LiCl (lithium chloride) in I4/mmm
functional: rev-vdW-DF2
unit cell volume: 161.0 Å³
number of formula units Z: 4
volume per atom: 20.13 Å³

alpha-cerium disulfide
functional: r²SCAN
cell volume V: 270.4 Å³
number of formula units Z: 4

CrSiTe3 in R-3
functional: LDA
unit-cell volume (hexagonal axes): 786.9 Å³
number of formula units Z: 6

Rb3SeF in Pm-3m
functional: r²SCAN
cell volume V: 155.4 Å³
number of atoms in the cell: 5
volume per atom: 31.09 Å³

VTiO3 in R-3
functional: r²SCAN
unit cell volume (hexagonal axes): 308.4 Å³
number of atoms in the cell: 30
volume per atom: 10.28 Å³

SnGe in P3m1
functional: AM05
unit-cell volume: 231.4 Å³
number of formula units Z: 4

IrPtCu2 in P4mm
functional: vdW-DF3-opt1
unit cell volume: 52.48 Å³
number of formula units Z: 1

CuNb2Ti in P4mm
functional: MS-B86bl
cell volume V (Z = 1): 64.53 Å³

SnMgPb2S4 in Pmm2
functional: r²SCAN
cell volume V (8 atoms): 192.2 Å³
volume per atom: 24.02 Å³

Pd2Ni2GeSi3 in Pm
functional: AM05
unit-cell volume: 108.3 Å³
number of formula units Z: 1
volume per atom: 13.54 Å³

Mg3Ca2Si4 in C2/m
functional: r²SCAN
conventional cell volume: 770.4 Å³
number of atoms in the cell: 36
volume per atom: 21.40 Å³

orthorhombic lanthanum tantalate
functional: r²SCAN
unit cell volume (24 atoms): 328.5 Å³

CoSeO3·2H2O in P2_1/c
functional: r2SCAN+U
unit cell volume (44 atoms): 428.1 Å³
volume per atom: 9.730 Å³

marcasite-type ruthenium diarsenide
functional: GGA-PBE
volume of the conventional unit cell (Z = 2): 103.0 Å³
volume per atom: 17.17 Å³

ZnSrOTe in P6_3mc
functional: SevenNet-0 (machine-learned potential)
cell volume (Z = 2): 193.3 Å³

NbCu2KSe4 in Ama2
functional: r2SCAN+rVV10
unit-cell volume: 808.3 Å³
number of formula units Z: 4
volume per atom: 25.26 Å³